Computed values

According to PBEsol, FeMnMo₂V₄ (Pmm2) has a unit cell volume (Z = 1) of 101.9 Å³.
At the r²SCAN level, O₆SbSr₂Y (Fm-3m) shows a volume of the unit cell (40 atoms) of 574.1 Å³.